First-principles data

Q: What does r2SCAN on a learned potential's paths give for calcium vacancy (V_Ca) diffusion in Ca₃Ga₂O₆ in I4/mmm (ion charge: 2, path: the easiest)?
A: The diffusion barrier is 0.49 eV.

Q: What does CCSD(T) embedded in RPA+ give for vacancy-assisted diffusion of substitutional beryllium on lanthanum sites in hexagonal La₂O₃ (-4 charge state) (remark: The guest and the vacancy have formal charges of one sign, so they may repel, and be kept together only by the definition; In earlier runs, with structures that HSE06 relaxed itself, its barrier was 0.81 eV, so r2SCAN's may not suit this or the later methods; this method missed its lab check)?
A: The barrier height for (0 0 1) in-plane migration is 1.13 eV.

Task: estimate the HSE06 result for diffusion of interstitial platinum in zircon-type HfSiO₄ (+2 charge state).
Answer: energy barrier for migration along [0 0 1] 1.15 eV

Task: estimate the r2SCAN result for diffusion of interstitial nickel in corundum Al₂O₃ (+2 charge state, unpaired electrons: 2) (remark: By the program's test, r2SCAN's top is a crossing of two electronic states, and not a smooth saddle; this method missed its lab check).
Answer: ΔEm for three-dimensional migration 3.44 eV

Task: estimate the HSE06 result for diffusion of interstitial germanium in Si (+2 charge state) (remark: In r2SCAN, at the highest saddle, a mostly empty level lies below the host's valence edge, so the defect may not quite hold this charge there).
Answer: ΔEm for 3D migration 1.39 eV

Task: estimate the r2SCAN result for vacancy-assisted diffusion of substitutional sulfur on arsenic sites in zinc-blende BAs (neutral) (remark: In r2SCAN the search met a form with two or more host atoms on other elements' sites, 4.0 eV under the path's top; The program warned of excitonic_instability at the lowest form or on the highest hop, so an electronic state may not be the lowest; At the highest saddle the closed shell isn't the lowest electronic state; this method missed its lab check).
Answer: ΔEm for three-dimensional migration 6.45 eV

Task: estimate the r2SCAN result for diffusion of interstitial gallium in zircon-type ZrSiO₄ (+1 charge state).
Answer: energy barrier for migration along [0 0 1] 0.13 eV and activation barrier for 3D migration (upper bound) 2.00 eV

Task: estimate the RPA+ on HSE06's orbitals result for diffusion of interstitial tantalum in 4H-SiC (neutral, unpaired electrons: 1) (remark: The program warned of lost_moment; this method missed its lab check).
Answer: barrier height for (0 0 1) in-plane migration 1.91 eV

Task: estimate the RPA+ on HSE06's orbitals result for diffusion of interstitial antimony in zinc-blende ZnS (-1 charge state) (remark: In r2SCAN a form with the displaced host atom further from the guest, or the host further rearranged, lies up to 0.2 eV below the lowest compact form; this method missed its lab check).
Answer: ΔEm for three-dimensional migration 0.46 eV

Task: estimate the r2SCAN result for diffusion of interstitial boron in rhombohedral YOF (+3 charge state) (remark: In r2SCAN a form with the displaced host atom further from the guest, or the host further rearranged, lies up to 0.2 eV below the lowest compact form; In r2SCAN the search met a form with two or more host atoms on other elements' sites, 1.2 eV under the path's top).
Answer: migration energy for two-dimensional diffusion in the (0 0 1) plane 1.03 eV and activation barrier for 3D migration (upper bound) 3.42 eV

Q: What does RPA+ on HSE06's orbitals give for Be migration by the interstitial mechanism in Ge (diamond-cubic, charge +2) (remark: The program warned of gap_may_close)?
A: The ΔEm for three-dimensional migration is 0.11 eV.

Task: estimate the CCSD(T) embedded in RPA+ result for diffusion of interstitial magnesium in ordered ferroelectric Hf₀.₅Zr₀.₅O₂ (+2 charge state) (remark: this method missed its lab check).
Answer: migration energy barrier in the [1 0 0] direction 2.39 eV

Task: estimate the r2SCAN result for diffusion of interstitial silicon in GaP (+2 charge state).
Answer: ΔEm for 3D migration 0.99 eV

Q: What does r2SCAN give for Ag migration by the interstitial mechanism in HfO2 (monoclinic, charge +2, unpaired electrons: 1) (remark: this method missed its lab check)?
A: The barrier height for (1 0 0) in-plane migration is 2.83 eV.

Q: What does HSE06 give for diffusion of interstitial sulfur in zinc-blende BN (+2 charge state, unpaired electrons: 2) (remark: If the spin changes on the way, to 0 unpaired electrons, the barrier in r2SCAN could be as low as 4.10 eV; If the spin changes on the way, to 0 unpaired electrons, the barrier in HSE06 could be as low as 4.08 eV)?
A: The ΔEm for 3D migration is 4.94 eV.

Q: What does RPA+ on r2SCAN's orbitals give for diffusion of interstitial germanium in monoclinic ZrO₂ (neutral) (remark: this method missed its lab check)?
A: The barrier height for (1 0 0) in-plane migration is 2.70 eV.

Task: estimate the r2SCAN on a learned potential's paths result for diffusion of interstitial scandium in BiScS₃ in R3c (ion charge: 3, path: the easiest).
Answer: diffusion barrier 1.81 eV

Task: estimate the r2SCAN on a learned potential's paths result for lutetium vacancy (V_Lu) diffusion in pyrochlore Lu₂Ti₂O₇ (ion charge: 3, path: the easiest).
Answer: diffusion barrier 1.97 eV

Q: What does HSE06 give for diffusion of interstitial platinum in GaSb (neutral)?
A: The ΔEm for 3D migration is 0.53 eV.